With r²SCAN, we obtain for MgAu2In2 intermetallic in Pmmn, no. 59 (remark: metallic, and in good metals electrons carry most of the heat) a bulk modulus divided by modulus of rigidity of 2.91, a vl of 3.40 km/s, a shear sound velocity of 1.65 km/s, a mean acoustic wave velocity of 1.86 km/s, a characteristic Debye temperature Θ of 200 K and a κph,min of 0.49 W/(m K).